First-principles data

HSE06 hybrid DFT run on zinc blende gallium monoarsenide, H–vacancy defect pair (Hᵢ–Va_As) (remark: v_As–H_i(-2) can rearrange into a lower defect; v_As–H_i can rearrange into a lower defect; v_As can rearrange into a lower defect) finished: binding energy for (Va_As-Hᵢ) (q = -2) from Va_As (q = -1) + Hᵢ (q = -1) (energy released on pairing) = 1.47 eV
HSE06 hybrid DFT run on ordered Hf₀.₅Zr₀.₅O₂ [Pc, no. 7], Y–Ta defect pair (YZr–TaHf), ordered alloy finished: binding energy for (Ta_Hf-Y_Zr) (q = +1) from Ta_Hf (q = +1) + Y_Zr (q = 0) (energy released on pairing) = 0.14 eV, binding energy for (Ta_Hf-Y_Zr) (q = 0) from Ta_Hf (q = +1) + Y_Zr (q = -1) (energy released on pairing) = 0.26 eV, binding energy for (Ta_Hf-Y_Zr) (q = -1) from Ta_Hf (q = 0) + Y_Zr (q = -1) (energy released on pairing) = 0.13 eV
PBE0 run on α-aluminum(III) oxide, Si–La defect pair (SiAl–LaAl) finished: binding energy for (La_Al-Si_Al) (q = +3) from La_Al (q = +2) + Si_Al (q = +1) (energy released on pairing) = -0.36 eV, binding energy for (La_Al-Si_Al) (q = +2) from La_Al (q = +1) + Si_Al (q = +1) (energy released on pairing) = -0.08 eV, binding energy for (La_Al-Si_Al) (q = +1) from La_Al (q = 0) + Si_Al (q = +1) (energy released on pairing) = 0.23 eV, binding energy for (La_Al-Si_Al) (q = -1) from La_Al (q = 0) + Si_Al (q = -1) (energy released on pairing) = 0.50 eV
HSE06 hybrid DFT run on monoclinic hafnium(IV) oxide, vacancy–S defect pair (VO–SO) (remark: a level of S_O–v_O may be missing) finished: binding energy for (S_O-Va_O) (q = +4) from S_O (q = +2) + Va_O (q = +2) (energy released on pairing) = 0.53 eV, binding energy for (S_O-Va_O) (q = +2) from S_O (q = 0) + Va_O (q = +2) (energy released on pairing) = 1.40 eV, binding energy for (S_O-Va_O) (q = +1) from S_O (q = 0) + Va_O (q = +1) (energy released on pairing) = 0.75 eV, binding energy for (S_O-Va_O) (q = 0) from S_O (q = 0) + Va_O (q = 0) (energy released on pairing) = 0.34 eV, binding energy for (S_O-Va_O) (q = -2) from S_O (q = -1) + Va_O (q = -1) (energy released on pairing) = 0.52 eV
PBE0 run on bixbyite In2O3 [Ia-3], Zn on In's site next to a vacancy of In (remark: the host may rearrange around Zn_In–v_In(+2); the host may rearrange around Zn_In(+1); the host may rearrange around v_In(+1)) finished: binding energy for (Zn_In-Va_In) (q = +2) from Zn_In (q = +1) + Va_In (q = +1) (energy released on pairing) = 1.12 eV
HSE06 hybrid DFT run on wurtzite gallium mononitride [P6₃mc, no. 186], vacancy–Mg defect pair (VN–MgGa) finished: binding energy for EF at the VBM (energy released on pairing) = 1.45 eV, binding energy for EF at midgap (energy released on pairing) = 0.85 eV, binding energy for EF at the CBM (energy released on pairing) = 0.74 eV, binding energy for neutral pair from neutral constituents (energy released on pairing) = 3.81 eV
HSE06 hybrid DFT run on alpha-quartz silicon(IV) oxide, Ga–C defect pair (GaSi–CSi) finished: binding energy for EF at midgap (energy released on pairing) = 0.51 eV, binding energy for neutral pair from neutral constituents (energy released on pairing) = 1.23 eV
HSE06 hybrid DFT run on beta-Si3N4 [P63/m], C on Si's site next to a vacancy of Si (remark: the host may rearrange around C_Si–v_Si(-2); C_Si–v_Si can rearrange into a lower defect; v_Si can rearrange into a lower defect) finished: binding energy for (C_Si-Va_Si) (q = -2) from C_Si (q = 0) + Va_Si (q = -2) (energy released on pairing) = 1.41 eV
r2SCAN meta-GGA run on monoclinic zirconium(IV) oxide [P2₁/c, no. 14], Sr–F defect pair (SrZr–FO) finished: binding energy for (F_O-Sr_Zr) (q = -1) from F_O (q = +1) + Sr_Zr (q = -2) (energy released on pairing) = 0.85 eV
HSE06 hybrid DFT run on 4H-carborundum, Si–Al defect pair (SiC–AlSi) finished: binding energy for (Al_Si-Si_C) (q = +1) from Al_Si (q = 0) + Si_C (q = +1) (energy released on pairing) = 1.30 eV, binding energy for (Al_Si-Si_C) (q = 0) from Al_Si (q = -1) + Si_C (q = +1) (energy released on pairing) = 0.74 eV, binding energy for (Al_Si-Si_C) (q = -1) from Al_Si (q = -1) + Si_C (q = 0) (energy released on pairing) = -0.41 eV
PBE0 run on cubic Y2O3 [Ia-3], Al on Y's site next to Si on Y's site finished: binding energy for (Al_Y-Si_Y) (q = +2) from Al_Y (q = +1) + Si_Y (q = +1) (energy released on pairing) = 0.83 eV, binding energy for (Al_Y-Si_Y) (q = +1) from Al_Y (q = 0) + Si_Y (q = +1) (energy released on pairing) = 0.70 eV, binding energy for (Al_Y-Si_Y) (q = -1) from Al_Y (q = 0) + Si_Y (q = -1) (energy released on pairing) = 0.46 eV
HSE06 hybrid DFT run on 2H-aluminium nitride, N–Y defect pair (Nᵢ–Y_Al) finished: binding energy for EF at the VBM (energy released on pairing) = 0.20 eV, binding energy for EF at midgap (energy released on pairing) = 0.55 eV, binding energy for EF at the CBM (energy released on pairing) = 0.92 eV, binding energy for neutral pair from neutral constituents (energy released on pairing) = 0.45 eV
HSE06 hybrid DFT run on cuprite (red copper oxide), oxygen divacancy (VO–VO) finished: binding energy for EF at the VBM (energy released on pairing) = 0.00 eV, binding energy for EF at midgap (energy released on pairing) = 0.00 eV, binding energy for EF at the CBM (energy released on pairing) = 0.14 eV, binding energy for neutral pair from neutral constituents (energy released on pairing) = 0.00 eV
r2SCAN meta-GGA run on zinc-blende CdTe [F-43m], Na on Cd's site next to interstitial H finished: binding energy for (Na_Cd-Hᵢ) (q = 0) from Na_Cd (q = -1) + Hᵢ (q = +1) (energy released on pairing) = 0.61 eV
PBE0 run on β-Ga2O3 [C2/m], Ca on Ga's site next to Li on Ga's site (remark: the host may rearrange around Ca_Ga–Li_Ga(+1)) finished: binding energy for (Ca_Ga-Li_Ga) (q = +1) from Ca_Ga (q = 0) + Li_Ga (q = +1) (energy released on pairing) = 1.58 eV
HSE06 hybrid DFT run on h-boron nitride [P6₃/mmc, no. 194], vacancy–Al defect pair (VN–AlB) finished: binding energy for (Al_B-Va_N) (q = +1) from Al_B (q = 0) + Va_N (q = +1) (energy released on pairing) = 2.50 eV, binding energy for (Al_B-Va_N) (q = 0) from Al_B (q = 0) + Va_N (q = 0) (energy released on pairing) = 3.10 eV
HSE06 hybrid DFT run on InGaZnO₄ (indium gallium zinc oxide) [P2/m, no. 10], vacancy–Sn defect pair (VZn–SnIn), ordered alloy (remark: Sn_In–v_Zn can rearrange into a lower defect; the host may rearrange around v_Zn(0)) finished: binding energy for neutral pair from neutral constituents (energy released on pairing) = 2.19 eV